First-principles data

YAsTe (Pnma), electrons
functional: HSE06 + SOC
thermopower S with 1e+20 carriers/cm³ at 300 K: -9 μV/K
thermopower S with 1e+21 carriers/cm³ at 300 K: -18 μV/K

thulium formate (#160), hole-type charge carriers
functional: HSE06
thermopower S with 1e+18 carriers/cm³ at 900 K: 857 μV/K
thermopower S with 1e+19 carriers/cm³ at 900 K: 658 μV/K
thermopower S with 1e+20 carriers/cm³ at 900 K: 460 μV/K
thermopower S with 1e+21 carriers/cm³ at 900 K: 260 μV/K

Cu<sub>6</sub>HfY<sub>2</sub> (#191)
functional: r²SCAN
mean atomic volume: 17.0 Å3/atom

Ag<sub>3</sub>RhSc<sub>4</sub> (#123)
functional: r²SCAN
remark: metallic, and in good metals electrons carry most of the heat
ratio of bulk to shear moduli (K/G): 3.40
longitudinal speed of sound: 4.59 km/s
transverse acoustic velocity: 2.11 km/s
Debye velocity: 2.38 km/s
Debye characteristic temperature: 265 K
glass limit of κ<sub>lat</sub>: 0.69 W m-1 K-1

CaSr<sub>2</sub>O<sub>3</sub> (#164), N<sub>O</sub>, 2d site at (1/3, 2/3, 0.85)
functional: r2SCAN with HSE06 band edges
FWHM at 300 K of the luminescence from hole capture by a centre of charge -1: 0.57 eV

AlTiNi<sub>2</sub> (#225)
functional: r2SCAN+rVV10
Ni spin moment: 0.00 μ_B

GaFe<sub>4</sub>GeTe<sub>3</sub> (#164)
functional: r²SCAN
density: 6.07 g/cm3
formation energy with respect to competing phases: 43 meV per atom
cohesive energy: 3.72 eV atom⁻¹
density of states at the Fermi energy: 0.33 per eV per atom

BiSbTe<sub>3</sub> (#11), evaluated at temperature T = 300 K
functional: r2SCAN+rVV10
κ<sub>L</sub> along a: 0.60 W m-1 K-1
lattice thermal conductivity along the b axis: 1.0 W m-1 K-1
phonon thermal conductivity parallel to c: 0.62 W m-1 K-1
experiment: BiSbTe3 (R-3m): thermal conductivity 0.6 W/(m K) (single crystal, in the basal plane, 298 K, lattice part, p-type), thermal conductivity 1 W/(m K) (lattice part, p-type)

Cu<sub>2</sub>SiSe<sub>2</sub>S (#36)
functional: r²SCAN
remark: signs depend on the cell's orientation
piezoelectric matrix element e<sub>15</sub> (stress-charge form): -0.02 C/m2
piezoelectric matrix element e<sub>24</sub> (stress-charge form): 0.09 C/m2
piezoelectric matrix element e<sub>31</sub> (stress-charge form): -0.03 C/m2
piezoelectric matrix element e<sub>32</sub> (stress-charge form): -0.14 C/m2
piezoelectric matrix element e<sub>33</sub> (stress-charge form): -0.31 C/m2

InZnCu<sub>2</sub>Se<sub>4</sub> (#121)
functional: r²SCAN
mean net atomic charge of Cu from Bader analysis: 0.48 e
mean net atomic charge of Zn from Bader analysis: 0.80 e
mean net atomic charge of In from Bader analysis: 1.12 e
mean net atomic charge of Se from Bader analysis: -0.72 e

skippenite (Bi2TeSe2) (R-3m), Pb on Bi's site, in the growth that favours it most
functional: r2SCAN+rVV10 with HSE06 band edges
defect formation energy at mid-gap: 0.13 eV

UCuCsSe<sub>3</sub> (#63), (010) surface plane, top layer Cs, then 2 Se
functional: r2SCAN+rVV10
site-projected magnetic moment of the outermost U atoms: 2.00 μ_B